Q: What does DFT-HSE06 give for SnBe₂GeSb₂As₂ (space group C2, no. 5)?
A: The calculated Eg (direct) is 0.821 eV and the directional harmonic mean hole mass ⟨1/mh*⟩⁻¹ is 0.149 m_0.

Q: What does r2SCAN+U shifted to the HSE06 gap give for PdNiTl₂Cl₆ (space group Fm-3m, no. 225)?
A: The static refractive index n(0) is 2.26, the ion-clamped dielectric constant is 5.10, the 589 nm refractive index is 2.47, the threshold energy for direct absorption of 1 per micrometer is 2.37 eV, the calculated energy difference ΔE (absorption onset minus band gap) is 0.75 eV and the threshold energy for direct absorption of 10 per micrometer is 3.00 eV.

Q: What does DFT-r2SCAN give for Na2SnGeO5 (space group P4/nmm)?
A: The Na-site Vzz is -1.24 ×10²¹ V/m², the EFG asymmetry parameter η at the Na site is 0.26, the Na quadrupolar coupling constant CQ (absolute value) is 3.11 MHz, the highest nuclear quadrupole resonance frequency of sodium is 1.57 MHz, the Sn-site Vzz is -7.37 ×10²¹ V/m² and the EFG asymmetry parameter η at the Sn site is 0.00.

Task: estimate the HSE06+D3 result for InSb3Se6 (space group R3m).
Answer: E_form -0.36 eV per atom

Q: What does DFT-r2SCAN give for Sn₂Nb₃Hf₃ (space group R32, no. 155)?
A: The CIE 1976 lightness is 79, the a* value is -1, the CIELAB b* is 5 and the CIELAB chroma C* is 5.

Q: What does DFT-PBEsol give for TiRuCoAl (space group Pmmm) (remark: without LO-TO splitting)?
A: The ω_max(Γ) is 400 cm⁻¹.

Task: estimate the r2SCAN+rVV10 shifted to the HSE06 gap result for AlHg₂KSe₄ (space group I222, no. 23).
Answer: calculated energy difference ΔE (absorption onset minus band gap) 0.52 eV, threshold energy for direct absorption of 10 per micrometer 3.18 eV, 589 nm absorption coefficient due to k-conserving transitions 0.00 per μm and photovoltaic efficiency limit of a 0.5 μm film from direct optical transitions 11.3 %

Q: What does r2SCAN + SOC give for RhPbRbF₆ (space group Imma, no. 74)?
A: The spin splitting of the valence band is 0.00 meV, the k-linear spin-splitting coefficient of the valence band is 0.00 eV Å, the conduction-band spin splitting is 0.00 meV and the SOC-induced spin-splitting parameter α (conduction band) is 0.00 eV Å.

Task: estimate the DFT-HSE06 result for Mo₂WTe₄Se₂ (space group P3m1, no. 156).
Answer: calculated direct band gap 0.49 eV, calculated electronic band gap Eg with SOC included 0.14 eV and calculated SOC-corrected minimum direct gap 0.14 eV

Q: What does r2SCAN+rVV10 give for La6Sn2GeTe3 (space group C2/m)?
A: The Sn-site Vzz is -1.47 ×10²¹ V/m², the EFG asymmetry parameter η at the Sn site is 0.33, the Ge-site Vzz is 1.09 ×10²¹ V/m², the EFG asymmetry parameter η at the Ge site is 0.33, the Ge quadrupolar coupling constant CQ (absolute value) is 5.16 MHz and the highest nuclear quadrupole resonance frequency of germanium is 0.852 MHz.

Task: estimate the DFT-r2SCAN result for GaMg₂LaGe (space group I4mm, no. 107).
Answer: Mg quadrupolar coupling constant CQ (absolute value) 2.99 MHz, highest nuclear quadrupole resonance frequency of magnesium 0.842 MHz, Ga-site Vzz 3.33 ×10²¹ V/m², EFG asymmetry parameter η at the Ga site 0.00, Ga quadrupolar coupling constant CQ (absolute value) 13.8 MHz and highest nuclear quadrupole resonance frequency of gallium 6.89 MHz

Q: What does MS2 give for Hf₂SnSrO₆ (space group P4/mmm, no. 123)?
A: The E_form is -3.04 eV per atom.

Task: estimate the DFT-r2SCAN result for ZnCuLa (space group P-6m2, no. 187) (remark: metallic, and in good metals electrons carry most of the heat).
Answer: ratio of bulk modulus to shear modulus 4.60, compressional wave velocity 3.38 km/s, transverse sound velocity 1.39 km/s, vm 1.57 km/s, Debye temp. 168 K and κL,min 0.44 W/m·K

Q: What does a dielectric-dependent hybrid + SOC give for the KTa₀.₂₅Nb₀.₇₅O₃/Ca₀.₅Pb₀.₅Zr₀.₅Sn₀.₅O₃ heterojunction on Ca₀.₅Pb₀.₅Zr₀.₅Sn₀.₅O₃(001) (remark: this method failed a lab check: barrier for electrons)?
A: The electron barrier from KTa₀.₂₅Nb₀.₇₅O₃ into Ca₀.₅Pb₀.₅Zr₀.₅Sn₀.₅O₃ is 2.134 eV.

Q: What does r2SCAN+rVV10 shifted to the HSE06 gap give for C13H9ClFNO (space group Cc)?
A: The threshold energy for direct absorption of 1 per micrometer is 4.70 eV, the calculated energy difference ΔE (absorption onset minus band gap) is 0.09 eV, the threshold energy for direct absorption of 10 per micrometer is 4.72 eV, the 589 nm absorption coefficient due to k-conserving transitions is 0.00 per μm and the photovoltaic efficiency limit of a 0.5 μm film from direct optical transitions is 0.0 %.

Q: What does DFT-r2SCAN give for MgZn2-type Re₂Sc?
A: The logarithmic average phonon frequency ω_log in r2SCAN is 16.8 meV, the r2SCAN London penetration depth λL in the clean limit is 59 nm, the r2SCAN superconducting coherence length in the clean limit is 107 nm, the Fermi-surface variation of the superconducting energy gap Δ calculated with r2SCAN is 71 %, the λep⟨(ħω)²⟩ with the r²SCAN functional is 214 meV² and the Bc(0 K) is 41 mT.